Simulation summary

MoTa2 (space group P-3m1) | DFT (PBEsol) | cell volume: 50.41 Å³ | number of atoms in the cell: 3 | volume per atom: 16.80 Å³
Ba2C (space group P4/nmm) | r2SCAN meta-GGA | cell volume (Z = 2): 288.6 Å³ | volume per atom: 48.10 Å³
Ca2ErCuH2 (space group P4mm) | r2SCAN meta-GGA | cell volume: 119.2 Å³ | number of formula units Z: 1 | volume per atom: 19.87 Å³
LuScSi2O7 (space group C2) | r2SCAN meta-GGA | cell volume (22 atoms): 264.9 Å³
Cd2HgS3 (space group Cmc21) | DFT (PBEsol) | cell volume (24 atoms): 598.1 Å³
NbNi4 (space group I4/m) | HSE06 hybrid DFT | cell volume (10 atoms): 116.8 Å³ | volume per atom: 11.68 Å³
TaPd2Ge3 (space group P212121) | r2SCAN meta-GGA | cell volume (24 atoms): 397.7 Å³
Rb3SF (space group Pm-3m) | DFT-LDA | cell volume (Z = 1): 134.0 Å³ | volume per atom: 26.80 Å³
Mg2AlIn3Te8 (space group C2) | r2SCAN meta-GGA | cell volume: 988.0 Å³ | number of formula units Z: 2 | volume per atom: 35.28 Å³
GaAlNSb (space group P-4m2) | PET-OMat-S (machine-learned potential) | cell volume: 150.5 Å³ | number of atoms in the cell: 8
V4Mo3Rh (space group Pmmm) | r2SCAN meta-GGA | cell volume (Z = 1): 112.6 Å³
Mg2MoSe3 (space group P1) | r²SCAN+rVV10 | cell volume (Z = 3): 369.7 Å³ | volume per atom: 20.54 Å³
Cs3Tl2In (space group I4/mmm) | DFT (PBE) | cell volume (24 atoms): 1255 Å³
Ti2VRu6SnGe2 (space group I4/mmm) | DFT (PBEsol) | cell volume: 334.8 Å³ | number of atoms in the cell: 24
BaBe3O4 (space group P-62c) | r2SCAN meta-GGA | cell volume (Z = 2): 172.7 Å³
NiW2 (space group Fm-3m) | r2SCAN meta-GGA | cell volume: 187.1 Å³ | number of formula units Z: 4 | volume per atom: 15.59 Å³
Zr4MnPdP2 (space group Pm) | DFT (PBEsol) | cell volume: 137.4 Å³ | number of formula units Z: 1
orthorhombic BaI2 (space group Pnma) | DFT (PBEsol) | cell volume: 484.0 Å³ | number of atoms in the cell: 12
ilmenite FeTiO3 (space group R-3) | r²SCAN+D3 | cell volume (hexagonal axes, 30 atoms): 305.4 Å³
Sc3NiAl3Si2 (space group P-62m) | vdW-DF2 | cell volume: 154.8 Å³ | number of formula units Z: 1 | volume per atom: 17.19 Å³
MnRhO4 (space group I41md) | r²SCAN+U | cell volume: 236.6 Å³ | number of formula units Z: 4
YRh2NiB (space group P4/mmm) | HSE06 hybrid DFT | cell volume: 68.75 Å³ | number of formula units Z: 1
Mg4S2SeTe (space group P3m1) | DFT (PBE) | cell volume: 212.5 Å³ | number of formula units Z: 1
SnGeSe2 (space group R-3m) | PET-MAD-S 1.6 (machine-learned potential) | cell volume (hexagonal axes, 12 atoms): 298.5 Å³
Ca2Pd5Zn5 (space group Pmmm) | r2SCAN meta-GGA | cell volume: 208.1 Å³ | number of atoms in the cell: 12
InSn2VCl8 (space group P-1) | r²SCAN+U+rVV10 | cell volume: 318.7 Å³ | number of formula units Z: 1
NbW (space group Pm-3m) | DFT (PBEsol) | cell volume: 32.97 Å³ | number of atoms in the cell: 2 | volume per atom: 16.49 Å³
MgBr2 (space group P-3m1) | r²SCAN-L | cell volume (Z = 1): 82.05 Å³
rock-salt CoO (space group Fm-3m) | MACE-MPA-0 (machine-learned potential) (remark: not the ground state) | cell volume (8 atoms): 81.49 Å³ | volume per atom: 10.19 Å³
HfVO3 (space group R3c) | r²SCAN+U | cell volume (hexagonal axes): 351.3 Å³ | number of formula units Z: 6
MgO (space group P42/mnm) | rigid-ion Morse (force field) | cell volume (Z = 4): 100.9 Å³ | volume per atom: 12.61 Å³
Li2Au (space group Pnma) | r2SCAN meta-GGA | cell volume: 185.4 Å³ | number of formula units Z: 4